Crystal	Space group	System	Method	Remark	Result	measured
rhombohedral Sb2Se3	R-3m	-	r2SCAN+rVV10 shifted to the HSE06 gap	-	refractive index extrapolated to infinite wavelength 4.92; high-frequency dielectric constant 24.2; refractive index n (λ = 589 nm) 5.51; zero-frequency electronic birefringence Δn(0) 0.313; Δn(589 nm) 0.382; photon energy hν at the 1 per micron onset of direct absorption 0.72 eV	Sb2Se3 (Sb2S3 type, Pnma): electronic permittivity 15.1 (single crystal, along c, 90 K, infrared reflectivity); Sb2Se3 (amorphous): refractive index 3.66 (at 800 nm, ellipsometry)
tetragonal ZrFe2SiP	I4mm	-	DFT (r2SCAN)	-	DOS at the Fermi level 0.49 per eV per atom	-
monoclinic TaV2SnS8	P2/m	Ga substitutional on vanadium (Ga(V)) (site 2 of 2), sublattice concentration 1/4	MACE-MPA-0 (machine-learned potential)	doubtful: it includes the strain energy of another functional's geometry	substitution energy E_sub 1.15 eV	-
monoclinic NaPbVO5	C2/c	-	hybrid DFT (HSE06)	-	theoretical bandgap energy 2.85 eV	-
KC6OF5·2H2O	C2/c	-	hybrid DFT (HSE06)	-	theoretical bandgap energy 3.74 eV	-
CsCl-type TmCd	Pm-3m	-	optB86b-vdW	-	isotropic modulus of rigidity 29.7 GPa; Young's modulus (isotropic average) 77.7 GPa; isotropic Poisson ratio ν 0.307; elastic stiffness coefficient c11 86.0 GPa; elastic stiffness coefficient c12 57.7 GPa; elastic stiffness coefficient c13 57.7 GPa	-
α-zinc diphosphide	P4_32_12	S substitutional on P (SP), Wyck. 8b, frac. coords. 0.01 0.02 0.37	hybrid DFT (HSE06)	-	(1+/0) charge transition level above the VBM 1.62 eV; (1+/0) charge transition level below the CBM 0.52 eV; (0/1-) charge transition level above the VBM 1.71 eV; (0/1-) charge transition level below the CBM 0.44 eV	-
Y4Au3Ge	Pmm2	-	DFT (r2SCAN)	-	single-crystal elastic constant C44 47.9 GPa; single-crystal elastic constant C55 13.9 GPa; single-crystal elastic constant C66 52.8 GPa	-
hexagonal ScHfPt4Al2	P-6m2	-	DFT (r2SCAN)	-	single-crystal elastic constant C11 270 GPa; single-crystal elastic constant C12 156 GPa; single-crystal elastic constant C13 122 GPa; single-crystal elastic constant C33 276 GPa; single-crystal elastic constant C44 59.1 GPa	-
LaFeGe2O7	P21/c	-	hybrid DFT (HSE06)	-	theoretical bandgap energy 4.05 eV	-
monoclinic Tl5AcS4	C2/m	-	r2SCAN+rVV10 shifted to the HSE06 gap	-	theoretical absorption edge offset above E_g 0.91 eV; photon energy hν at the 10 per micron onset of direct absorption 2.14 eV; absorption coefficient at 589 nm from direct transitions 9.2 per μm; ideal solar cell efficiency for a 0.5 μm thick absorber with direct absorption only 10.6 %	-
orthorhombic Cd4Te3S	Pmm2	interstitial S (S(i)), in the growth environment that most promotes this defect	r2SCAN+rVV10 with HSE06 band edges	-	E_f(q = +1, E_F = E_VBM) 1.44 eV; E_f(q = 0, E_F = E_VBM) 1.42 eV; E_f(q = -1, E_F = E_VBM) 3.44 eV; E_f(q = -2, E_F = E_VBM) 4.59 eV	-
tetragonal HfTi2Pt4Sb4	I-42m	negative charge carriers (e⁻)	r2SCAN + spin-orbit coupling	The undoped crystal's own electrons and holes change the coefficient by 10 μV/K or more up to 10¹⁹ per cm³ at 900 K, and the second set's often at heavier doping and lower temperature too. Those values hang on the gap, and on giving electrons and holes the same relaxation time. HSE06 gives these bands a gap of 1.36 eV	max. power factor/τ (T = 300 K) 8.8 ×10¹⁰ W/(m K² s); max. power factor/τ (T = 600 K) 24 ×10¹⁰ W/(m K² s); max. power factor/τ (T = 900 K) 34 ×10¹⁰ W/(m K² s)	-
Y0.208Sc1.792O3	Ia-3	random alloy	hybrid DFT (HSE06)	-	theoretical energy gap including spin-orbit interaction 5.72 eV; theoretical min. direct gap 5.72 eV	-
monoclinic BaCu2MnBr8	C2/m	-	hybrid DFT (HSE06)	-	theoretical min. direct gap 1.09 eV	-
BaIr2B2	I4/mmm	-	PBEsol + spin-orbit coupling	-	resistivity temperature coefficient α at 300 K 0.42 % per K; electrical resistivity at 77 K 3.1 uOhm cm; resistivity of a 8 nm nanowire along the most favorable of the three axes at 300 K 43 uOhm cm; 300 K current-weighted mean free path of conduction electrons 12 nm; Drude relaxation time at 300 K 19 fs; carrier thermal conductivity at 300 K according to the Wiedemann–Franz law 29 W m-1 K-1	-